{"compound": "Ca2SF2", "space_group": "#164", "method": "DFT-HSE06", "unit cell volume (5 atoms) [Å³]": 87.13}